Simulation summary

We ran DFT-r2SCAN on tetragonal SrRhAs (I41md, tetragonal) and found that its bare Drude plasma energy is 2.84 eV, its energy of the lowest-lying plasmon is 13.45 eV, its Q_LSP (−ε′/ε″) at 633 nm is 0.40, its solar absorptance of an opaque sample is 48 %, its luminous transmittance of a 10 nm thick film is 41 % and its spectral width of the indefinite-permittivity range is 0.00 eV. We ran DFT-r2SCAN on hexagonal V2Ag3Sb4 (P63/mmc, hexagonal) and found that its EFG V_zz (Ag) is 6.34 ×10²¹ V/m² and its EFG asymmetry parameter η at the Ag site is 0.77.